## GaZr6N4 in Cmcm
r2SCAN results
net moment per formula unit: 0.00 μB

## Ti4In in Immm
r2SCAN results
net magnetic moment: 0.00 μB/formula unit